DFT results

Sr2MoH6 (R-3m) by HSE → calculated minimum direct band gap 1.30 eV, ρ 3.88 g/cc, E_hull (compound itself excluded from the hull) 10 meV/atom
C15H15BrN2O3 (P-1) by HSE → calculated minimum direct band gap 3.99 eV, calculated energy gap including spin-orbit interaction 3.91 eV
Li2ZnN2H2 (Pbcn) by HSE → calculated minimum direct band gap 3.18 eV, calculated energy gap including spin-orbit interaction 3.18 eV
RbSnF3 (Pmmn) by r2SCAN+rVV10 → calculated minimum direct band gap 4.04 eV, calculated energy gap including spin-orbit interaction 3.87 eV
C13H14Br2Ti (C2/c) by HSE → calculated minimum direct band gap 2.76 eV, calculated energy gap including spin-orbit interaction 2.76 eV
Ga2GeO5 (P-1) by HSE → calculated minimum direct band gap 4.70 eV, ρ 5.72 g/cc, E_hull (compound itself excluded from the hull) 17 meV/atom [expt.: Ga2GeO5 (Pnnm): density = 4.98 g/cm³]
Cs4(O2)F3 (C2/c) by HSE → calculated minimum direct band gap 2.65 eV
6H-A phase of Ba3NiSb2O9 by HSE → calculated minimum direct band gap 4.38 eV, calculated energy gap including spin-orbit interaction 4.38 eV
AgScTe3 (P2_1/m) by HSE → calculated minimum direct band gap 0.45 eV, calculated energy gap including spin-orbit interaction 0.16 eV, calculated direct gap Eg,dir with spin-orbit coupling included 0.47 eV
C18H16O2 (P21/c) by HSE → calculated minimum direct band gap 3.58 eV, calculated energy gap including spin-orbit interaction 3.57 eV
calcium pyrotantalate (Ca2Ta2O7) (C2/m) by HSE → calculated minimum direct band gap 6.43 eV
MgCd2Se2S (Cmc2_1) by HSE → calculated minimum direct band gap 2.41 eV, calculated energy gap including spin-orbit interaction 2.31 eV, ρ 4.54 g/cc, E_hull (compound itself excluded from the hull) 32 meV/atom
CoIrO4 (Cmmm) by HSE → calculated minimum direct band gap 0.79 eV
NiScAlS4 (Pnma) by HSE06+D3 → calculated minimum direct band gap 2.40 eV, ρ 3.30 g/cc
Tl2CdFeF6 (Immm) by r2SCAN+U → calculated minimum direct band gap 1.81 eV, calculated energy gap including spin-orbit interaction 1.66 eV
PtRhF6 (C2) by HSE → calculated minimum direct band gap 2.41 eV